Calculated properties

According to r2SCAN+D3(BJ), Al2Se2S in Cm has a mean distance from Se to its nearest neighbour of 2.412 Å and a mean distance from S to its nearest neighbour of 2.251 Å.